Calculated properties

Au3K3As2 (No. 166) by HSE -> calculated minimum direct energy gap 1.39 eV
LuLiCs2I6 (No. 225) by r²SCAN -> calculated minimum direct energy gap 3.73 eV
NaSbO2 (sodium antimonite) (No. 15) by HSE -> calculated minimum direct energy gap 2.72 eV, volumetric mass density 4.47 g cm⁻³, ΔE vs. competing phases 19 meV atom⁻¹
MgKP (No. 129) by r²SCAN -> calculated minimum direct energy gap 2.34 eV
rock-salt RbBr (Fm-3m) by HSEsol -> calculated minimum direct energy gap 5.40 eV, volumetric mass density 3.43 g cm⁻³, ΔE vs. competing phases -308 meV atom⁻¹ [expt.: band gap = 7.2 eV (NaCl structure), density = 3.35 g/cm³ (face-centred cubic)]
PtTl2I2Cl4 (No. 139) by HSE -> calculated minimum direct energy gap 1.45 eV
MnLiRbO3 (No. 2) by r2SCAN+U -> calculated minimum direct energy gap 2.64 eV
NaAs (No. 19) by r²SCAN -> calculated minimum direct energy gap 0.91 eV